Calculated properties

formula & space group & method & spin polarization P of the electric current (P < 0 for minority spin) [%] & minimum plasma frequency over all directions [eV] & maximum plasma frequency over all directions [eV] & ρλ figure of merit [10⁻¹⁶ Ω m²] & resistivity times electron mean free path along the axis where the product is smallest [10⁻¹⁶ Ω m²] & worst-axis ρλ product [10⁻¹⁶ Ω m²] \\
\hline
Cu$_3$GaSe$_4$ & Pmn2$_1$ & r²SCAN & 0.00 & 2.54 & 3.15 & 20.2 & 16.5 & 26.7 \\